Calculated properties

Compound  Symmetry  Theory  Resistivity times mean free path along worst axis [×10⁻¹⁶ Ω m²]
Sc3Pd2In3  #189  DFT-r2SCAN  25.0